DFT results

B2 nickel monosilicide (Pm-3m); DFT-LDA; unit cell volume 21.59 Å³; number of atoms in the cell 2
Ca3Si5 (P-62m); r2SCAN+D3(BJ); unit cell volume (8 atoms) 175.7 Å³; volume per atom 21.97 Å³
collapsed tetragonal Ca122 (I4/mmm); DFT (PBEsol); unit cell volume (Z = 2) 157.4 Å³
SrIr3Ga2 (P6/mmm); r2SCAN meta-GGA; unit cell volume (6 atoms) 106.3 Å³